Calculated properties

1. orthorhombic ordered YAs<sub>0.75</sub>Sb<sub>0.25</sub> (Cmmm): DFT-PBEsol conventional cell volume 398.2 Å³, number of atoms in the cell 16
2. Cd2Zn3S4Te (R3m): PET-OMAD-S (machine-learned potential) unit cell volume (hexagonal axes) 685.8 Å³, number of atoms in the cell 30, volume per atom 22.86 Å³